DFT results

Task: estimate the r²SCAN result for CaMg3Pd [Pnma].
Answer: width of hyperbolic range 0.00 eV and mean interband ε2 from 800 to 2500 nm 44

Task: estimate the r²SCAN result for BaIn2Sn8 [C2/m, monoclinic].
Answer: width of hyperbolic range 0.00 eV and mean interband ε2 from 800 to 2500 nm 65

Q: What does r²SCAN give for Y3Mg2Ir3Zn [Amm2, orthorhombic]?
A: The width of hyperbolic range is 0.00 eV and the mean interband ε2 from 800 to 2500 nm is 37.

Q: What does r²SCAN give for MgSiB [R3m, rhombohedral]?
A: The width of hyperbolic range is 0.00 eV and the mean interband ε2 from 800 to 2500 nm is 0.24.

Q: What does r²SCAN give for Ba2Pd4InGe3 [P-4m2, tetragonal]?
A: The width of hyperbolic range is 0.00 eV and the mean interband ε2 from 800 to 2500 nm is 39.

Task: estimate the r²SCAN result for Mg5AuIn [P4/mmm, tetragonal].
Answer: width of hyperbolic range 0.00 eV and mean interband ε2 from 800 to 2500 nm 35

Task: estimate the r²SCAN result for AgZr4S8 [R-3m, rhombohedral].
Answer: width of hyperbolic range 0.42 eV and mean interband ε2 from 800 to 2500 nm 0.13

Task: estimate the r²SCAN result for Sc2MgIr [P4/mmm, tetragonal].
Answer: width of hyperbolic range 0.00 eV and mean interband ε2 from 800 to 2500 nm 35

Task: estimate the r²SCAN result for Y2Pd6As3 [P-62m, hexagonal].
Answer: width of hyperbolic range 0.00 eV and mean interband ε2 from 800 to 2500 nm 37

Task: estimate the r2SCAN+rVV10 result for Ba2Pt4Bi3Sb [P-4m2, tetragonal].
Answer: width of hyperbolic range 0.00 eV and mean interband ε2 from 800 to 2500 nm 26

Task: estimate the r²SCAN result for LaNi3Cu2 [P6/mmm].
Answer: width of hyperbolic range 0.00 eV and mean interband ε2 from 800 to 2500 nm 42

Task: estimate the r²SCAN result for Sr6In2Ga [Fmmm, orthorhombic].
Answer: width of hyperbolic range 0.00 eV and mean interband ε2 from 800 to 2500 nm 28